[r²SCAN] TcNa₂O₃ (space group C2/m): density = 4.70 g/cm³, energy above competing phases = -80 meV/atom, cohesive energy = 4.64 eV/atom
[PBEsol] cubic BiRb₃, +0.8% uniaxial strain along [110]: volume = 44 Å³ per atom
[Boltzmann equation in PET-MAD, on a structure that the potential relaxed and DFT didn't] BeGa2O4 (space group R-3), temperature: 300: share of the lattice thermal conductivity that is tunnelling between modes at 300 K by the Boltzmann equation in a learned potential = 4 %, share of the heat-carrying phonons' scattering that is by four-phonon collisions at 300 K by the Boltzmann equation in a learned potential = 6 %, free path beyond which half of the heat is carried at 300 K by the Boltzmann equation in a learned potential = 100.6 nm
[r²SCAN] Pd₂Ir₂Co (space group P3̄m1): density = 15.64 g/cm³, energy above competing phases = 28 meV/atom, cohesive energy = 5.42 eV/atom, states at Fermi level = 0.86 per eV per atom